{"compound": "Co3Ni4Cu", "space_group": "P3m1", "method": "DFT (PBEsol)", "remark": "another spin order may be lower", "net moment [μB/formula unit]": 7.49}
{"compound": "CrRuO5", "space_group": "P2_1, no. 4", "method": "r2SCAN+rVV10", "net moment [μB/formula unit]": 0.00}
{"compound": "K2Cu2HfSe4", "space_group": "C2/m", "method": "DFT (r2SCAN)", "net moment [μB/formula unit]": 0.00}
{"compound": "CdLa2MnO6", "space_group": "R-3, no. 148", "method": "rVV10", "remark": "another spin order may be lower", "net moment [μB/formula unit]": 3.0}
{"compound": "BeCO3", "space_group": "R-3c, no. 167", "method": "hybrid DFT (HSE06)", "net moment [μB/formula unit]": 0.00}
{"compound": "MnNi23Sn8", "space_group": "Amm2, no. 38", "method": "DFT (r2SCAN)", "net moment [μB/formula unit]": 4.36}
{"compound": "La5InAl2", "space_group": "I4/mcm, no. 140", "method": "DFT (r2SCAN)", "net moment [μB/formula unit]": 0.39}
{"compound": "NiFeOF3", "space_group": "C2/m", "method": "DFT (r2SCAN)", "net moment [μB/formula unit]": 3.0}
{"compound": "RuP4H4", "space_group": "I222, no. 23", "method": "DFT (r2SCAN)", "net moment [μB/formula unit]": 0.00}
{"compound": "LiCrMn3O8", "space_group": "P-1", "method": "DFT (PBEsol)", "net moment [μB/formula unit]": 0.00}
{"compound": "Ca2BiI", "space_group": "R-3m, no. 166", "method": "r2SCAN+rVV10", "net moment [μB/formula unit]": 0.00}
{"compound": "MoMnFe4", "space_group": "F-43m, no. 216", "method": "DFT (r2SCAN)", "net moment [μB/formula unit]": 12.13}
{"compound": "PdNi2Ga", "space_group": "P4/mmm, no. 123", "method": "HSEsol", "net moment [μB/formula unit]": 1.27}
{"compound": "Li4Y2Zr3N7", "space_group": "P-3m1, no. 164", "method": "DFT (r2SCAN)", "net moment [μB/formula unit]": 0.00}
{"compound": "Be15SiB2C6", "space_group": "P-4m2, no. 115", "method": "DFT (r2SCAN)", "net moment [μB/formula unit]": 0.00}
{"compound": "Li2PdH3", "space_group": "Immm", "method": "DFT (r2SCAN)", "net moment [μB/formula unit]": 0.00}